Calculated properties

Formula & Symmetry & Functional & Result \\
\hline
C7H4S3 & C2/c & r²SCAN+rVV10 & energy above the convex hull 172 meV per atom; cohesive energy per atom 5.10 eV per atom; density ρ 1.71 g/cm^3 \\
Mg2AlSbO6 & R3 & r2SCAN & energy above the convex hull 33 meV per atom; cohesive energy per atom 5.25 eV per atom; density ρ 4.87 g/cm^3; heat of formation with spin-orbit effects included -2.582 eV per atom \\
Ag2CuCoO4 & P2/m & r²SCAN+U & energy above the convex hull 1 meV per atom; density ρ 7.40 g/cm^3 \\
Na3Ti2O2(PO4)2F & Fmm2 & r2SCAN & energy above the convex hull 5 meV per atom; cohesive energy per atom 5.52 eV per atom; density ρ 3.09 g/cm^3 \\